Computed values

We ran r²SCAN + SOC on p-type transport in CuYCaSeS2 [Cmcm, orthorhombic] and found that its Seebeck coefficient at 300 K (doping 1e+18 per cm³) is 584 μV/K, its Seebeck coefficient at 300 K (doping 1e+19 per cm³) is 388 μV/K, its Seebeck coefficient at 300 K (doping 1e+20 per cm³) is 210 μV/K and its Seebeck coefficient at 300 K (doping 1e+21 per cm³) is 68 μV/K.